compound & space group & functional & result \\
\hline
SiPF & P3m1, trigonal & r2SCAN+rVV10 & electron effective mass in the ab plane 0.22 mₑ \\
LaNd3Al4O12 & R32, rhombohedral & DFT (r2SCAN) & electron effective mass in the ab plane 0.87 mₑ; m_e* along c 0.86 mₑ \\